Calculations on NiPtCuAl (No. 216) with r²SCAN yield a net magnetization of 0.05 μB/atom. Calculations on MgZnBeO3 (No. 33) with r²SCAN yield a net magnetization of 0.00 μB/atom. Calculations on SrTh3Al8 (No. 191) with r²SCAN yield a net magnetization of 0.00 μB/atom. With r²SCAN+rVV10, we obtain for NaGdPo2 (No. 166) a net magnetization of 0.00 μB/atom.